DFT results

compound, symmetry, method, unit cell volume [Å³], number of atoms in the cell
tetragonal ZrPd2Ag, #139, r²SCAN-L, 136.0, 8